First-principles data

D019 Fe3Ge in P63/mmc (-3.6% biaxial strain in the (0001) plane, other dimensions held) was studied in PBEsol+DMFT, where its electronic specific heat coefficient equals 71.16 mJ/(mol K²). AuSn with Co on 1 of 10 Au sites and In on 5 of 10 Sn sites was studied in r2SCAN, where its relative volume change upon formation from the pure elements equals 0.210 %, its ΔHf equals -0.214 eV/atom and its energy above competing phases equals 0.0051 eV/atom. the manganese ruthenium phosphide MnRuP in Pnma was studied in r2SCAN, where its energy above the convex hull equals 0.0 meV per atom, its cohesive energy per atom equals 4.98 eV/atom, its total DOS at the Fermi energy equals 0.05 per eV per atom, its unrenormalised electronic heat capacity coefficient equals 0.39 mJ/(mol K²) and its density equals 7.67 g/cm³. the La-Y-Ni-Ir compound LaYNiIr in Amm2 was studied in r2SCAN, where its energy above the convex hull equals 52 meV per atom, its cohesive energy per atom equals 5.53 eV/atom, its total DOS at the Fermi energy equals 0.59 per eV per atom, its unrenormalised electronic heat capacity coefficient equals 5.56 mJ/(mol K²), its density equals 9.01 g/cm³ and its formation energy with SOC equals -0.564 eV/atom. Within r2SCAN, the titanium niobium nitride TiNbN2 in P4/mmm is found to have an energy above the convex hull of 119 meV per atom, a cohesive energy per atom of 6.69 eV/atom, a total DOS at the Fermi energy of 0.44 per eV per atom, an unrenormalised electronic heat capacity coefficient of 4.12 mJ/(mol K²) and a density of 6.90 g/cm³. Within r²SCAN+rVV10, Ba2ZnPN in P2_1/m is found to have a constant-volume heat capacity at 50 K of 43.0 J/(mol K), a constant-volume heat capacity at 100 K of 79.0 J/(mol K), a constant-volume heat capacity at 200 K of 106.0 J/(mol K), a constant-volume heat capacity at 298 K of 115.0 J/(mol K), a constant-volume heat capacity at 600 K of 122.0 J/(mol K) and a constant-volume heat capacity at 1000 K of 123.5 J/(mol K). the titanium tantalum vanadium nitride Ti2TaVN2 in P4mm was studied in PBEsol+DMFT, where its electronic specific heat coefficient equals 10.332 mJ/(mol K²). Within PBEsol+DMFT, the scandium palladium aluminum silicide Sc3Pd2Al3Si in P-62m is found to have an electronic specific heat coefficient of 7.218 mJ/(mol K²). the Cd-Y-Ag compound CdY2Ag in Fm-3m was studied in PBEsol, where its lowest optical phonon frequency at Γ (imaginary shown as negative) equals 64.32 cm-1, its αV/3 (300 K) equals 12.73 10⁻⁶/K, its Grüneisen coefficient at a temperature of 300 K equals 1.526, its Cp(300 K) equals 102.16 J/(mol K) and its third-law entropy at 298.15 K equals 189.72 J/(mol K). Within PBEsol+DMFT, the (010) surface of Ta-Nb compound Ta10Nb3 in P-1 (d_slab = 10.8 Å) is found to have an electronic specific heat coefficient of 38.53 mJ/(mol K²). Within PBEsol+DMFT, the (100) surface of BaCoAuP in P4/nmm (5.7 Å film) is found to have an electronic specific heat coefficient of 11.756 mJ/(mol K²). Within PBEsol, D019 YMg3 is found to have a third-law entropy at 298.15 K of 134.48 J/(mol K). the yttrium cobalt antimonide Y2Co5Sb2 in P4/mmm was studied in PBEsol+DMFT, where its electronic specific heat coefficient equals 79.713 mJ/(mol K²). Within PBEsol+DMFT, the iron platinum nickel boride FePtNi2B2 in Fmm2 is found to have an electronic specific heat coefficient of 16.392 mJ/(mol K²). Na2Pd6P in Fm-3m was studied in r2SCAN, where its energy above the convex hull equals 0.0 meV per atom, its cohesive energy per atom equals 3.75 eV/atom, its total DOS at the Fermi energy equals 0.25 per eV per atom, its unrenormalised electronic heat capacity coefficient equals 5.40 mJ/(mol K²) and its density equals 8.06 g/cm³. Within r2SCAN, the La-Pt-Au compound LaPtAu in C2/m is found to have an energy above the convex hull of 19 meV per atom, a cohesive energy per atom of 5.37 eV/atom, a total DOS at the Fermi energy of 0.53 per eV per atom, an unrenormalised electronic heat capacity coefficient of 3.72 mJ/(mol K²), a density of 12.85 g/cm³ and a formation energy with SOC of -0.998 eV/atom. Within r2SCAN, the lanthanum zinc oxide La4Zn2O in I4/mmm is found to have an energy above the convex hull of 40 meV per atom, a cohesive energy per atom of 4.11 eV/atom, a total DOS at the Fermi energy of 0.41 per eV per atom, an unrenormalised electronic heat capacity coefficient of 6.86 mJ/(mol K²) and a density of 6.18 g/cm³. Within r²SCAN+rVV10, Ba6Pd2HBr3 in C2/m is found to have an energy above the convex hull of 55 meV per atom, a cohesive energy per atom of 3.63 eV/atom, a total DOS at the Fermi energy of 0.68 per eV per atom, an unrenormalised electronic heat capacity coefficient of 19.2 mJ/(mol K²) and a density of 5.12 g/cm³. Within r²SCAN+rVV10, Cu2CdGeTe2Se2 in C2 is found to have a constant-volume heat capacity at 50 K of 81.6 J/(mol K), a constant-volume heat capacity at 100 K of 144.8 J/(mol K), a constant-volume heat capacity at 200 K of 182.4 J/(mol K), a constant-volume heat capacity at 298 K of 191.2 J/(mol K), a constant-volume heat capacity at 600 K of 197.6 J/(mol K) and a constant-volume heat capacity at 1000 K of 198.4 J/(mol K). the Sc-Zr-Al compound ScZrAl2 in Amm2 was studied in r2SCAN, where its energy above the convex hull equals 52 meV per atom, its cohesive energy per atom equals 4.68 eV/atom, its total DOS at the Fermi energy equals 0.71 per eV per atom, its unrenormalised electronic heat capacity coefficient equals 6.72 mJ/(mol K²) and its density equals 3.99 g/cm³. Within PBEsol+DMFT, Ba2MnN3 in P-1 (on the lattice of Ca2MnN3) is found to have an electronic specific heat coefficient of 3.894 mJ/(mol K²). ordered Sc3As0.5P1.5 in P2_1/m was studied in r2SCAN, where its energy above the convex hull equals 84 meV per atom, its cohesive energy per atom equals 5.04 eV/atom, its total DOS at the Fermi energy equals 0.60 per eV per atom, its unrenormalised electronic heat capacity coefficient equals 7.10 mJ/(mol K²) and its density equals 3.62 g/cm³. Sc6Ru5Ge in Immm was studied in PBEsol+DMFT, where its electronic specific heat coefficient equals 9.58 mJ/(mol K²). Within PBEsol+DMFT, Ru2Co3Ni in P3m1 is found to have an electronic specific heat coefficient of 70.38 mJ/(mol K²). YVOSe2 in C2/m was studied in r2SCAN, where its vibrational entropy at 50 K equals 13.0 J/(mol K), its vibrational entropy at 100 K equals 46.5 J/(mol K), its vibrational entropy at 200 K equals 105.5 J/(mol K), its vibrational entropy at 298 K equals 148.5 J/(mol K), its vibrational entropy at 600 K equals 230.5 J/(mol K) and its vibrational entropy at 1000 K equals 293.5 J/(mol K). the Ta-Rh-Pt-Cu compound TaRhPtCu in F-43m was studied in PBEsol+DMFT, where its electronic specific heat coefficient equals 7.880 mJ/(mol K²). Within r2SCAN, the Ba-In-Al compound Ba8InAl2 in Immm is found to have an energy above the convex hull of 66 meV per atom, a cohesive energy per atom of 2.51 eV/atom, a total DOS at the Fermi energy of 0.48 per eV per atom, an unrenormalised electronic heat capacity coefficient of 12.4 mJ/(mol K²) and a density of 4.41 g/cm³. the Ru-In-Sn compound Ru4InSn6 in I-42m was studied in r2SCAN, where its energy above the convex hull equals 66 meV per atom, its cohesive energy per atom equals 4.39 eV/atom, its total DOS at the Fermi energy equals 0.56 per eV per atom, its unrenormalised electronic heat capacity coefficient equals 14.4 mJ/(mol K²), its density equals 8.91 g/cm³ and its formation energy with SOC equals -0.096 eV/atom. Within r2SCAN, the neptunium iron germanide NpFe2Ge2 in C2/m is found to have an energy above the convex hull of 0.0 meV per atom, a cohesive energy per atom of 4.64 eV/atom, a total DOS at the Fermi energy of 0.51 per eV per atom, an unrenormalised electronic heat capacity coefficient of 6.05 mJ/(mol K²), a density of 9.52 g/cm³ and a formation energy with SOC of -0.321 eV/atom. the cesium copper selenide CsCu4Se3 in P4/mmm was studied in r2SCAN, where its energy above the convex hull equals 20 meV per atom, its cohesive energy per atom equals 3.44 eV/atom, its total DOS at the Fermi energy equals 0.46 per eV per atom, its unrenormalised electronic heat capacity coefficient equals 8.64 mJ/(mol K²) and its density equals 6.14 g/cm³. the Ni-Cu-Al compound NiCu4Al5 in C2/m was studied in r2SCAN, where its energy above the convex hull equals 31 meV per atom, its cohesive energy per atom equals 4.13 eV/atom, its total DOS at the Fermi energy equals 0.23 per eV per atom, its unrenormalised electronic heat capacity coefficient equals 5.5 mJ/(mol K²) and its density equals 5.54 g/cm³. Within PBEsol, TiSeTe in F-43m is found to have a lowest optical phonon frequency at Γ (imaginary shown as negative) of 78.26 cm-1, an αV/3 (300 K) of 14.60 10⁻⁶/K, a Grüneisen coefficient at a temperature of 300 K of 1.117, a Cp(300 K) of 73.47 J/(mol K) and a third-law entropy at 298.15 K of 115.29 J/(mol K).